First-principles data

[DFT-HSE06] O₈SiZr₃ (space group I-42m): unit-cell volume = 255.4 Å³, number of formula units Z = 2, volume per atom = 10.64 Å³